Calculated properties

rVV10 predicts that P2Se3 [P-3m1, no. 164] (in the As2Se3 lattice) (remark: without LO-TO splitting) has a top optical phonon of 300 cm⁻¹.

r2SCAN predicts that Sc4FeCo [P4/mmm, no. 123] has an energy of formation of -0.10 eV per atom.

r2SCAN gives MoPd2Au [P4/mmm] an elastic constant (C11) of 351 GPa, an elastic constant (C12) of 103 GPa, an elastic constant (C13) of 153 GPa, an elastic constant (C33) of 257 GPa, an elastic constant (C44) of 72.8 GPa and an elastic constant (C66) of 42.0 GPa.

HSE06 predicts that La incorporated on the Zr sublattice (La_Zr) in ferroelectric orthorhombic ZrO2 has an emission width at 300 K (electron capture at charge 0) of 0.82 eV.

r2SCAN predicts that V6Si5 [Ibam, no. 72] has a plasma frequency of 2.17 eV, a rms Fermi velocity of 1.94 ×10⁵ m/s, a resistivity times mean free path of 22.2 ×10⁻¹⁶ Ω m², a lowest plasma frequency of 1.75 eV, a highest plasma frequency of 2.43 eV and a resistivity times mean free path along best axis of 17.7 ×10⁻¹⁶ Ω m².

r2SCAN gives Sc6Au5In [Immm, no. 71] a field gradient Vzz (In) of 2.27 ×10²¹ V/m², a field gradient's asymmetry (In) of 0.01, a quadrupole coupling size (In) of 42.4 MHz and a highest NQR line (In) of 7.07 MHz.

r2SCAN+rVV10 with HSE06 band edges gives R-3m Ba2PCl(10-14) on P31c Si3N4(10-10) a valence offset (film less substrate) of 1.61 eV and a conduction offset (film less substrate) of -2.72 eV.

r2SCAN+rVV10 with HSE06 band edges gives Fm-3m LiBr(100) on P4/nmm Bi2OS2(001), fit 2 a valence offset (film less substrate) of -1.56 eV and a conduction offset (film less substrate) of 3.63 eV.

GLLB-SC gives GeSi2 [P-3m1] (at 1 GPa) a calculated band gap of 0.92 eV.

r2SCAN with spin–orbit coupling gives Fe6CoNi [R-3m, no. 166] an orbital moments (spins along c, Co) of 0.066 μB, an orbital moments (spins along c, Ni) of 0.066 μB, an orbital moments (spins along a, Co) of 0.067 μB and an orbital moments (spins along a, Ni) of 0.066 μB.

GW (G0W0 from r2SCAN) gives Sr2Sn [Pnma, no. 62] a calculated band gap of 0.75 eV.

MACE-MPA-0+D3(BJ) (machine-learned potential) gives MgCuP [F-43m, no. 216] (remark: without LO-TO splitting) a top optical phonon of 350 cm⁻¹.

r2SCAN+U predicts that V4O7F5 [P1, no. 1] (at T = 300 K) has a lattice thermal conductivity within one 100 nm grain (a) of 3.0 W/(m K), a lattice thermal conductivity within one 100 nm grain (b) of 3.4 W/(m K) and a lattice thermal conductivity within one 100 nm grain (c) of 2.5 W/(m K).

r2SCAN with spin–orbit coupling predicts that p-type carriers in Ag2CuVTe4 [P-42m, no. 111] (remark: The undoped crystal's own electrons and holes change the coefficient by 10 μV/K or more up to 10¹⁸ per cm³ at 600 K and up to 10¹⁹ at 900 K, and the second set's often at heavier doping and lower temperature too. Those values hang on the gap, and on giving electrons and holes the same relaxation time. r2SCAN usually makes a gap too narrow) has a highest power factor over relaxation time (with a coefficient of at least 100 microvolt per K, 300 K) of 6.3 ×10¹⁰ W/(m K² s).

r2SCAN+rVV10 gives Mg4ZrN4 [P-1, no. 2] a net moment of 0.00 μB per atom.

HSE06 predicts that holes in CsK2Ho(PO4)2 [P-3m1] (remark: The holes are so heavy that they may hop rather than move in bands, which the calculation assumes) has a highest power factor over relaxation time (300 K) of 19 ×10¹⁰ W/(m K² s), a highest power factor over relaxation time (600 K) of 22 ×10¹⁰ W/(m K² s) and a highest power factor over relaxation time (900 K) of 22 ×10¹⁰ W/(m K² s).